Task: estimate the r2SCAN result for the Y-Rh-Pt compound Y2RhPt5 (Pbam, #55).
Answer: mean Bader basin volume (Y) 12.2 Å³, mean Bader basin volume (Rh) 16.7 Å³ and mean Bader basin volume (Pt) 19.0 Å³

Q: What does HSE06 give for the gold gallium tantalum selenide Au2GaTa2Se4 (P3m1, #156)?
A: The sizes of the largest moments within atomic spheres (Ta) is 0.41 μB.

Q: What does mBEEF give for Y5Ge2O12 (C2/m, #12)?
A: The density of states within about 0.4 eV of the Fermi level is 0.652 states/eV per atom.

Task: estimate the r2SCAN result for perovskite LaErO3.
Answer: bulk modulus 154 GPa

Task: estimate the r2SCAN result for HfTiRh2Bi2 (Pm).
Answer: electron density of states mass 2.8 m_e, effective density of conduction states at 300 K 1.2e+20 per cm³, distance to the next conduction band 0.00 eV, hole mass 0.67 m_e, hole density of states mass 1.9 m_e and effective density of valence states at 300 K 6.8e+19 per cm³

Task: estimate the MS2 result for Zr substituting for Ti in TiAuAl2 (P4/mmm) (25% Zr).
Answer: density of states within about 0.4 eV of the Fermi level 0.445 states/eV per atom

Task: estimate the r2SCAN result for Fe substituting for Co (next to 9 Co and 3 Ni) in Co3PdNi (R3m) (8.33% Fe).
Answer: density of states within about 0.4 eV of the Fermi level 0.885 states/eV per atom, spin polarisation near the Fermi level -65.21 % and largest spin moment on one atom 3.080 μB

Q: What does r2SCAN give for the lanthanum ruthenium silver nitride La8RuAg2N (P-1, #2)?
A: The states at the Fermi level is 0.94 per eV per atom.

Q: What does r2SCAN with HSE06 band edges give for VPd2 on InP(001) (remark: this method failed its lab check)?
A: The electron barrier is 0.45 eV and the hole barrier is 0.89 eV.

Q: What does r2SCAN give for the lead lutetium gold sulfide PbLuAuS3 (Cmcm, #63)?
A: The electrons per atom (filled shells, Pb 6s) is 1.9, the band centre from the valence band top (filled shells, Pb 6s) is -7.29 eV, the electrons per atom (filled shells, Pb 6p) is 1.5, the electrons per atom (filled shells, Lu 5d) is 1.8, the electrons per atom (filled shells, Lu 4f) is 14 and the band centre from the valence band top (filled shells, Lu 4f) is -4.38 eV.

Q: What does r2SCAN give for Mn on Ga's site next to a vacancy of Ga in wurtzite GaN (P63mc)?
A: The transition level above valence band (+2/+1) is -0.09 eV, the transition level above valence band (+1/0) is 0.64 eV, the transition level above valence band (0/-1) is 1.10 eV, the transition level above valence band (-1/-2) is 1.55 eV and the transition level above valence band (-2/-3) is 2.18 eV.

Q: What does r2SCAN give for the Sc-Pd-Cu-Ga compound Sc4PdCu2Ga (R-3m, #166)?
A: The bulk modulus is 99 GPa.

Task: estimate the r2SCAN+rVV10 result for the CoSi2(111)/Cu3TaSe4(110) interface.
Answer: shortest distance across 2.33 Å and interface dipole 1.24 eV

Task: estimate the r2SCAN result for the Nb-Au-In compound Nb6AuIn (P4/mmm, #123).
Answer: volume 18 Å³/atom

Q: What does HSE06 give for the neutral V_O defect (3-fold site) in scandium rhenium oxide Sc6ReO12 (R-3, #148) (38-atom host supercell, chemical potentials taken from the elemental phases)?
A: The defect formation energy is 3.4 eV.

Q: What does HSE06 give for the hafnium tin oxide HfSnO4 (Pmmm, #47)?
A: The calculated least direct gap is 3.31 eV and the calculated band gap with spin-orbit coupling is 3.31 eV.